DFT results

| Formula | Symmetry | Method | Result |
|---|---|---|---|
| LaIr2Ga9 | P6/mmm, no. 191 | r²SCAN | on-site magnetic moment m_La 0.10 Bohr magnetons |
| Hf3Fe7Co2 | R-3m, no. 166 | r²SCAN | on-site magnetic moment m_Co 1.74 Bohr magnetons |
| LiNiIrO4 | Imma, no. 74 | r2SCAN+U | on-site magnetic moment m_Ni 1.56 Bohr magnetons; on-site magnetic moment m_Ir -0.78 Bohr magnetons |
| Fr2MnI5 | I4mm | r2SCAN+U+rVV10 | on-site magnetic moment m_Mn 4.27 Bohr magnetons |
| Fr2NaNpCl6 | Fm-3m, no. 225 | r2SCAN+U | on-site magnetic moment m_Np 3.69 Bohr magnetons |
| Sr4Ti3TaO12 | Im-3m, no. 229 | r2SCAN+U | on-site magnetic moment m_Ti 0.21 Bohr magnetons; on-site magnetic moment m_Ta 0.06 Bohr magnetons |
| K3Yb(BO3)2 | Pnnm, no. 58 | r²SCAN | on-site magnetic moment m_Yb 0.94 Bohr magnetons |
| KGeVTe3 | P21/m | r2SCAN+rVV10 | on-site magnetic moment m_V 2.08 Bohr magnetons |